Formula & Symmetry & Functional & Result \\
\hline
NbNiSi$_3$ & Cmmm, no. 65 & HISS & calculated bandgap 0.0 eV \\
CsMoO$_6$P & Fddd, no. 70 & r2SCAN & convex hull distance ΔE$_{hull}$ 0.0 meV/atom; E$_{coh}$ 5.30 eV per atom; crystal density 4.16 g/cm^3 \\